Within r²SCAN, tetragonal Ba₂PtAu₃Sn₄ [P-4m2, no. 115] is found to have a CIE 1976 lightness of 79, a color coordinate a* of 1, a b* (CIELAB color) of 9 and a CIELAB chroma of 9.

tetragonal La₅Ru₂In [I4/mcm, no. 140] was studied in r²SCAN, where its CIE 1976 lightness equals 82, its color coordinate a* equals 1, its b* (CIELAB color) equals 4 and its CIELAB chroma equals 4.

Within r²SCAN, CuPtPSe2 [Cmc21] is found to have a CIE 1976 lightness of 75, a color coordinate a* of -2, a b* (CIELAB color) of 6 and a CIELAB chroma of 6.

Within r²SCAN, tetragonal Ca₂AgAu₄Sn₃ [P-4m2, no. 115] is found to have a CIE 1976 lightness of 82, a color coordinate a* of -6, a b* (CIELAB color) of 8 and a CIELAB chroma of 10.

LaRuGa [C2/m] was studied in r²SCAN, where its CIE 1976 lightness equals 76, its color coordinate a* equals -2, its b* (CIELAB color) equals 3 and its CIELAB chroma equals 3.

orthorhombic EuPdPt [Imma, no. 74] was studied in r²SCAN, where its CIE 1976 lightness equals 81, its color coordinate a* equals -2, its b* (CIELAB color) equals 4 and its CIELAB chroma equals 4.

Within r²SCAN, orthorhombic Sr₃Tl₅ [Cmcm, no. 63] is found to have a CIE 1976 lightness of 85, a color coordinate a* of 1, a b* (CIELAB color) of 4 and a CIELAB chroma of 4.

Within r²SCAN, tetragonal Ca₂Pd₅Cu₂Ag [P4/mbm, no. 127] is found to have a CIE 1976 lightness of 79, a color coordinate a* of 1, a b* (CIELAB color) of 5 and a CIELAB chroma of 5.